With r2SCAN, we obtain for Ag5Au6Al [Cmmm] a unit cell volume (24 atoms) of 411.4 Å³ and a volume per atom of 17.14 Å³.
With HSE06, we obtain for Ga7As4Sb3 [R3m] a unit cell volume (hexagonal axes) of 1070 Å³ and a number of formula units Z of 3.
With N12, we obtain for TaPd2Cu [P4/mmm] a unit cell volume (Z = 1) of 58.49 Å³.
Calculations on Ca2SbI [P3m1] with PET-OMat-S (machine-learned potential) yield a unit cell volume of 158.4 Å³ and a number of formula units Z of 1.
Calculations on Sc4TiN4 [I4/m] with PBEsol yield a unit cell volume (18 atoms) of 216.5 Å³.
Calculations on Ag7CuCd4Si4S16 [I-4] with r²SCANh yield a unit cell volume of 1396 Å³ and a number of atoms in the cell of 64.
With r2SCAN, we obtain for Ga3Al2N5 [I-4m2] a unit cell volume of 220.3 Å³ and a number of formula units Z of 2.
Calculations on Ca2IrInN [P4/mmm] with MACE-MPA-0 (machine-learned potential) yield a unit cell volume (Z = 1) of 103.8 Å³ and a volume per atom of 20.77 Å³.